Simulation summary

Task: estimate the HSE06 result for tetragonal SrLaMn2O6 in I-42m, tetragonal.
Answer: calculated VBM–CBM gap 0.00 eV

Task: estimate the HSE06 result for Cs2CdSe2 in Ibam.
Answer: calculated VBM–CBM gap 2.86 eV

Task: estimate the HSE06 result for orthorhombic YNiAl3 (0 0 1) in Pnma, orthorhombic (d_slab = 10.6 Å).
Answer: calculated VBM–CBM gap 0.00 eV

Task: estimate the HSE06 result for a random alloy of Pb0.257Ca0.743Te in Fm-3m.
Answer: calculated VBM–CBM gap 2.79 eV

Q: What does HSE06 give for monoclinic RbAgCaCl4 in P2_1/m, monoclinic?
A: The calculated VBM–CBM gap is 4.89 eV.

Task: estimate the r2SCAN+U result for monoclinic NbWO5 in C2/c, monoclinic.
Answer: calculated VBM–CBM gap 1.32 eV

Q: What does HSE06 give for MgGe2P2Cl2 in R-3m?
A: The calculated VBM–CBM gap is 1.82 eV.

Q: What does HSE06 give for cubic SmNiSb in F-43m, cubic (remark: 4f levels left out)?
A: The calculated VBM–CBM gap is 0.51 eV.

Task: estimate the HSE06 result for tetragonal Tl2AgCuCl6 in I4/mmm, tetragonal.
Answer: calculated VBM–CBM gap 0.00 eV

Task: estimate the HSE06 result for KSr4 in R-3m.
Answer: calculated VBM–CBM gap 0.00 eV

Task: estimate the PBEsol result for HfSnO4 in Cmmm.
Answer: calculated VBM–CBM gap 2.31 eV

Q: What does r²SCAN give for tetragonal Mn5Ga2Si in I4/mmm, tetragonal?
A: The calculated VBM–CBM gap is 0.00 eV.

Task: estimate the HSE06 result for trigonal SrMg5P4 in P-3m1, trigonal.
Answer: calculated VBM–CBM gap 1.90 eV

Q: What does HSE06 give for tetragonal Ti2RuSi2 in P4/mbm, tetragonal?
A: The calculated VBM–CBM gap is 0.00 eV.

Task: estimate the HSE06 result for rhombohedral PaHIBr in R3m, rhombohedral.
Answer: calculated VBM–CBM gap 0.29 eV

Task: estimate the HSE06+D3(BJ) result for triclinic C10H7N3 in P-1, triclinic ((010) plane strained biaxially by +1.2%).
Answer: calculated VBM–CBM gap 3.15 eV

Q: What does HSE06 give for trigonal Sr2La10Ga10HfSiO36 in P3, trigonal?
A: The calculated VBM–CBM gap is 5.43 eV.

Task: estimate the r2SCAN+SOC result for the (10-10) surface of MgIr2 in P63/mmc (4.5 Å film).
Answer: calculated VBM–CBM gap 0.00 eV

Q: What does HSE06 give for tetragonal CaMgSe2 in P4/mmm, tetragonal ((100) plane strained biaxially by -0.5%)?
A: The calculated VBM–CBM gap is 2.12 eV.

Task: estimate the HSE06 result for Zn2AsAt in I-42d.
Answer: calculated VBM–CBM gap 1.61 eV

Task: estimate the HSE06 result for orthorhombic CaSn2O5 in Cmcm, orthorhombic.
Answer: calculated VBM–CBM gap 3.23 eV

Task: estimate the HSE06 result for monoclinic Na3Li3CrBr8 in C2/m, monoclinic.
Answer: calculated VBM–CBM gap 2.66 eV

Q: What does r2SCAN+rVV10 give for rhombohedral Ti4SnTe8 in R-3m, rhombohedral?
A: The calculated VBM–CBM gap is 0.00 eV.

Task: estimate the HSE06 result for TbWN3 in P21/m (remark: 4f levels left out).
Answer: calculated VBM–CBM gap 2.77 eV